| Crystal | Functional | Remark | Result |
|---|---|---|---|
| Pm-3m TmMg(100) deposited on Fm-3m TiN(100) | r2SCAN+rVV10 | - | work of separation 2.00 J/m²; shortest distance across 2.28 Å; contact potential 0.330 eV |
| I-42m V$_{3}$S(101) deposited on P6$_{3}$/mmc Mg(10-10) | r2SCAN+rVV10 | - | work of separation 2.00 J/m²; shortest distance across 2.43 Å; contact potential 0.31 eV |
| I4/mcm Ta2Si(112) on R-3c Ga2O3(0001) | r2SCAN+rVV10 | this method failed a lab check: work of separation | work of separation 3.07 J/m² |
| Pa-3 MgTe$_{2}$(100) deposited on R-3c Al$_{2}$O$_{3}$(01-12) | r2SCAN+rVV10 | - | work of separation 0.741 J/m²; shortest distance across 2.07 Å; interface dipole 1.25 eV |
| R-3m Bi$_{2}$Te$_{2}$Se(0001) deposited on R-3m Bi$_{2}$Te$_{2}$S(0001) | r2SCAN+rVV10 | - | work of separation 0.298 J/m²; shortest distance across 3.87 Å; interface dipole -0.00352 eV |
| Pnnm Zr$_{2}$Se(010) deposited on F-43m BN(110) | r2SCAN+rVV10 | this method failed a lab check: work of separation | work of separation 1.94 J/m² |
| I4$_{1}$/amd Mo$_{2}$N(001) deposited on Im-3m W(110), coincidence cell 3 | r2SCAN+rVV10 | - | work of separation 4.44 J/m²; shortest distance across 2.09 Å; contact potential -1.31 eV |
| I41/a CaWO4(112) on P63mc CdSe(10-10), fit 2 | r2SCAN+rVV10 | - | work of separation 0.620 J/m²; shortest distance across 2.30 Å; interface dipole -0.218 eV |
| C2/m Lu$_{2}$Si$_{2}$O$_{7}$(010) deposited on Pnma ThS$_{2}$(001) | r2SCAN+rVV10 | - | work of separation 1.31 J/m²; shortest distance across 2.21 Å; interface dipole -1.53 eV |
| C2/m BiSe$_{2}$(10-1) deposited on Immm Sr$_{2}$PdO$_{3}$(001) | r2SCAN+rVV10 | - | work of separation 0.586 J/m²; shortest distance across 2.27 Å; interface dipole 2.44 eV |
| R-3m RbSmSe$_{2}$(10-14) deposited on Fm-3m Mg$_{2}$Si(110) | r2SCAN+rVV10 | - | work of separation 0.80 J/m²; shortest distance across 2.72 Å; interface dipole -1.49 eV |
| C2/m NbAs$_{2}$(001) deposited on Pm-3m ScPd$_{3}$(111) | r2SCAN+rVV10 | - | work of separation 3.22 J/m²; shortest distance across 2.45 Å; contact potential -0.51 eV |
| Fm-3m NbN(100) deposited on Amm2 BaTiO$_{3}$(100) | r2SCAN+rVV10 | this method failed a lab check: work of separation | work of separation 1.80 J/m² |
| P63/m Si3N4(10-10) on Pnma GdScO3(001) | r2SCAN+rVV10 | - | work of separation 2.37 J/m²; shortest distance across 1.65 Å; interface dipole 2.19 eV |
| Pm-3m BaNbO$_{3}$(111) deposited on R-3 CaSnF$_{6}$(01-12) | r2SCAN+rVV10 | this method failed a lab check: work of separation | work of separation 3.53 J/m² |
| Fm-3m Cu(100) deposited on Fm-3m ScB$_{12}$(100), coincidence cell 4 | r2SCAN+rVV10 | - | work of separation 3.40 J/m²; shortest distance across 2.11 Å; contact potential -0.518 eV |
| Fm-3m TiC(100) deposited on Cmcm YSi(001) | r2SCAN+rVV10 | - | work of separation 2.06 J/m²; shortest distance across 1.86 Å; contact potential 1.40 eV |
| Pm-3m NbIr3(111) on P63/mmc Ti3Al(0001) | r2SCAN+rVV10 | - | work of separation 5.86 J/m²; shortest distance across 2.58 Å; contact potential 0.84 eV |
| P6$_{3}$/m Nb$_{3}$S$_{4}$(10-10) deposited on Pa-3 PtP$_{2}$(110) | r2SCAN+rVV10 | this method failed a lab check: work of separation | work of separation 1.53 J/m² |
| Fm-3m VN(100) deposited on F-43m BN(100) | r2SCAN+rVV10 | this method failed a lab check: work of separation | work of separation 1.50 J/m² |
| F-43m GaSb(110) deposited on R3m GeTe(11-20) | r2SCAN+rVV10 | - | work of separation 0.881 J/m²; shortest distance across 2.72 Å; interface dipole -0.193 eV |
| P6$_{3}$/mmc C(0001) deposited on C2/c Ta$_{2}$O$_{5}$(100) | r2SCAN+rVV10 | this method failed a lab check: work of separation | work of separation 0.31 J/m² |
| P-3m1 MgCl2(0001) on P63mc InN(0001)A | r2SCAN+rVV10 | - | work of separation 0.0700 J/m²; shortest distance across 2.08 Å |
| P42/mnm ZnF2(100) on F-43m SiGe(110) | r2SCAN+rVV10 | - | work of separation 1.39 J/m²; shortest distance across 1.66 Å; interface dipole 0.343 eV |